At the DFT (PBEsol) level, RuRhAgCu (F-43m, No. 216) shows a lowest optical phonon frequency at Γ (imaginary shown as negative) of 133.5 1/cm.

According to DFT (PBE), WC-type NbN ((11-20) biaxial strain, ε = +2%) has a lowest optical phonon frequency at Γ (imaginary shown as negative) of 464.3 1/cm.